Computed values

crystal & symmetry & method & unit cell volume [Å³] & number of formula units Z & volume per atom [Å³] \\
\hline
CuFe$_{2}$O$_{4}$Tl & Fmm2, no. 42 & r2SCAN+rVV10 & 513.3 & 4 & 16.04 \\